Compound & Symmetry & Theory & Remark & Result \\
\hline
C4H4B2N20 & P-1 & r2SCAN+rVV10 & - & energy above hull 525 meV/atom; cohesive energy 4.72 eV/atom; density 1.71 g/cm³ \\
DyCuTe2O6Cl & P21/c & DFT (r2SCAN) & 4f levels left out & energy above hull 0.0 meV/atom; density 5.61 g/cm³; net moment without 4f moments 0.00 μB per formula unit \\
Sn4BiLa3O14 & R-3m & DFT (r2SCAN) & - & energy above hull 2 meV/atom; cohesive energy 5.56 eV/atom; density 7.18 g/cm³; formation energy with spin-orbit coupling -2.489 eV/atom \\
PbBa3Cl4F4 & P4mm & DFT (r2SCAN) & - & energy above hull 9 meV/atom; cohesive energy 4.70 eV/atom; density 5.12 g/cm³; formation energy with spin-orbit coupling -3.197 eV/atom \\
NpSnF6 & Fm-3m & DFT (r2SCAN) & - & energy above hull 113 meV/atom; cohesive energy 4.92 eV/atom; density 4.13 g/cm³; formation energy with spin-orbit coupling -3.300 eV/atom \\
Ta2Sr4O9 & P63/m & DFT (r2SCAN) & - & energy above hull 7 meV/atom; cohesive energy 6.51 eV/atom; density 6.04 g/cm³; formation energy with spin-orbit coupling -3.267 eV/atom \\
PuInPbCl6 & P-31c & r2SCAN+U & - & energy above hull 43 meV/atom; density 4.17 g/cm³ \\
yttrium indate & R-3c & DFT (r2SCAN) & - & energy above hull 161 meV/atom; cohesive energy 5.71 eV/atom; density 6.32 g/cm³ \\
CrI2Cl & C2/m & r2SCAN+U+rVV10 & - & energy above hull 21 meV/atom; density 4.50 g/cm³; formation energy with spin-orbit coupling -0.824 eV/atom \\
CaCuScTe2Se & Cmcm & DFT (r2SCAN) & - & energy above hull 53 meV/atom; cohesive energy 4.20 eV/atom; density 5.42 g/cm³; formation energy with spin-orbit coupling -1.348 eV/atom \\
Ca2Ti6O11N2 & Cm & DFT (r2SCAN) & - & energy above hull 78 meV/atom; cohesive energy 6.52 eV/atom; density 3.71 g/cm³ \\
H3OPF6 & P-1 & r2SCAN+rVV10 & - & energy above hull 0.0 meV/atom; cohesive energy 3.90 eV/atom; density 2.72 g/cm³ \\
FeLiBr3 & Ama2 & r2SCAN+U+rVV10 & - & energy above hull 49 meV/atom; density 4.16 g/cm³ \\
GaRbFr2F6 & Fm-3m & DFT (r2SCAN) & - & energy above hull 0.0 meV/atom; density 6.02 g/cm³; formation energy with spin-orbit coupling -3.037 eV/atom \\
C6H18Cl4MnN2 & P21/c & r2SCAN+rVV10 & - & energy above hull 47 meV/atom; cohesive energy 3.93 eV/atom; density 1.54 g/cm³ \\
RbSb(PO4)2 & P-3 & DFT (r2SCAN) & - & energy above hull 0.0 meV/atom; cohesive energy 4.91 eV/atom; density 3.72 g/cm³; formation energy with spin-orbit coupling -2.178 eV/atom \\